Simulation summary

## monoclinic lead tantalum fluoride PbTaF7 (P2_1/m, monoclinic)
r²SCAN results
band center of the strongest IR absorption: 563 cm⁻¹
band strength A of the most intense IR absorption: 491 km/mol
total infrared intensity: 3210 km/mol
ω_LO,max: 661 cm⁻¹

## hexagonal Nd3WO6(BO3) (P6_3, hexagonal)
r²SCAN results
band center of the strongest IR absorption: 1314 cm⁻¹
band strength A of the most intense IR absorption: 2404 km/mol
total infrared intensity: 13322 km/mol
ω_LO,max: 1349 cm⁻¹

## fluorite-type SrCl2 (Fm-3m)
r2SCAN+rVV10 and r2SCAN results
band center of the strongest IR absorption: 147 cm⁻¹
band strength A of the most intense IR absorption: 452 km/mol
total infrared intensity: 452 km/mol
ω_LO,max: 233 cm⁻¹
experiment: zone-centre LO phonon = 223 cm⁻¹ (fluorite, single crystal, 300 K, infrared reflectivity)

## orthorhombic SrAg2SiSe4 (I222, orthorhombic)
r2SCAN+rVV10 and r2SCAN results
band center of the strongest IR absorption: 405 cm⁻¹
band strength A of the most intense IR absorption: 408 km/mol
total infrared intensity: 1639 km/mol
ω_LO,max: 428 cm⁻¹

## monoclinic C3H5LiO2 (P2_1/c, monoclinic)
r2SCAN+rVV10 and r2SCAN results
band center of the strongest IR absorption: 1594 cm⁻¹
band strength A of the most intense IR absorption: 622 km/mol
total infrared intensity: 2435 km/mol
ω_LO,max: 3112 cm⁻¹

## triclinic Ba(OH)I·4H2O (P-1, triclinic)
r2SCAN+rVV10 and r2SCAN results
band center of the strongest IR absorption: 2742 cm⁻¹
band strength A of the most intense IR absorption: 4321 km/mol
total infrared intensity: 18550 km/mol
ω_LO,max: 3699 cm⁻¹

## monoclinic Sc2Se2S (C2/m, monoclinic)
r²SCAN results
band center of the strongest IR absorption: 336 cm⁻¹
band strength A of the most intense IR absorption: 1068 km/mol
total infrared intensity: 3835 km/mol
ω_LO,max: 432 cm⁻¹

## monoclinic Eu(SO4)(OH) (P2_1/c, monoclinic)
r2SCAN and HSE06 results
band center of the strongest IR absorption: 1139 cm⁻¹
band strength A of the most intense IR absorption: 1090 km/mol
total infrared intensity: 6435 km/mol
ω_LO,max: 3679 cm⁻¹

## Ba4Sn3O10 (I4/mmm)
r²SCAN results
band center of the strongest IR absorption: 250 cm⁻¹
band strength A of the most intense IR absorption: 3302 km/mol
total infrared intensity: 13095 km/mol
ω_LO,max: 699 cm⁻¹

## monoclinic AgP3O8 (C2/m, monoclinic)
r²SCAN results
band center of the strongest IR absorption: 948 cm⁻¹
band strength A of the most intense IR absorption: 1839 km/mol
total infrared intensity: 10552 km/mol
ω_LO,max: 1310 cm⁻¹

## trigonal aluminum tungsten oxide Al2WO6 (P-31m, trigonal)
r²SCAN results
band center of the strongest IR absorption: 397 cm⁻¹
band strength A of the most intense IR absorption: 2993 km/mol
total infrared intensity: 13174 km/mol
ω_LO,max: 859 cm⁻¹

## RbLaW2O8 (C2/m)
r²SCAN results
band center of the strongest IR absorption: 573 cm⁻¹
band strength A of the most intense IR absorption: 2382 km/mol
total infrared intensity: 10684 km/mol
ω_LO,max: 943 cm⁻¹

## rhombohedral AlSiP (R3m, rhombohedral)
r²SCAN results
band center of the strongest IR absorption: 437 cm⁻¹
band strength A of the most intense IR absorption: 447 km/mol
total infrared intensity: 1035 km/mol
ω_LO,max: 504 cm⁻¹

## monoclinic barium neodymium aluminum oxide Ba2NdAlO5 (P2_1, monoclinic)
r²SCAN results
band center of the strongest IR absorption: 222 cm⁻¹
band strength A of the most intense IR absorption: 788 km/mol
total infrared intensity: 6816 km/mol
ω_LO,max: 797 cm⁻¹

## orthorhombic K2SbF5 (Cmcm, orthorhombic)
r²SCAN results
band center of the strongest IR absorption: 365 cm⁻¹
band strength A of the most intense IR absorption: 476 km/mol
total infrared intensity: 1793 km/mol
ω_LO,max: 571 cm⁻¹

## monoclinic Sr2La2Cr3MoO12 (C2/m, monoclinic)
r2SCAN+U and HSE06 results
band center of the strongest IR absorption: 585 cm⁻¹
band strength A of the most intense IR absorption: 3460 km/mol
total infrared intensity: 23515 km/mol
ω_LO,max: 784 cm⁻¹